Within DFT-r2SCAN, CaGeO3 (space group C2/c) (at 300 K) is found to have a lattice thermal conductivity along the a axis of 4.4 W/(m·K), a lattice thermal conductivity along the b axis of 3.7 W/(m·K) and a lattice thermal conductivity κl in the c direction of 6.3 W/(m·K).
Within DFT-r2SCAN, scheelite ThGeO4 (at a temperature of 600 K) is found to have a lattice thermal conductivity along the a axis of 4.6 W/(m·K), a lattice thermal conductivity along the b axis of 4.6 W/(m·K) and a lattice thermal conductivity κl in the c direction of 3.9 W/(m·K).
Within DFT-r2SCAN, Ba2CaWN4 (space group Fddd) (at a temperature of 300 K) is found to have a lattice thermal conductivity along the a axis of 0.91 W/(m·K), a lattice thermal conductivity along the b axis of 0.80 W/(m·K) and a lattice thermal conductivity κl in the c direction of 0.77 W/(m·K).
chalcopyrite CdGeAs2 (at a temperature of 300 K) was studied in r²SCAN+rVV10, where its lattice thermal conductivity along the a axis equals 6.7 W/(m·K), its lattice thermal conductivity along the b axis equals 6.7 W/(m·K) and its lattice thermal conductivity κl in the c direction equals 6.8 W/(m·K). When it is measured, the thermal conductivity is 4.18 W/(m K) (single crystal, in the basal plane) and the thermal conductivity is 4.9 W/(m K) (298 K).